Formula & Symmetry & Theory & Remark & Density of states within about 0.4 eV of the Fermi level [states/eV per atom] & Largest spin moment on one atom [μB] \\
\hline
CoAu$_6$Al & No. 123 & GGA-PBEsol & not the ground state & 0.730 & 1.660 \\